Computed values

| Compound | Space group | System | Functional | Electronic heat capacity coefficient [mJ/(mol K²)] | experimental value |
|---|---|---|---|---|---|
| La3Fe2N3P2 | I4/mmm | - | PBEsol+DMFT | 10.06 | - |
| NiCuTe | P4/nmm, no. 129 | - | PBEsol+DMFT | 4.068 | - |
| 2H-niobium(IV) selenide (NbSe2) | - | (0001) biaxial strain, ε = +3% | PBEsol+DMFT | 10.290 | unstrained NbSe2 (P63/mmc): Sommerfeld coefficient = 20.49 mJ/(mol K²) |
| VSn2Se6 | P-31m, no. 162 | sheet, 2 ML | PBEsol+DMFT | 9.063 | - |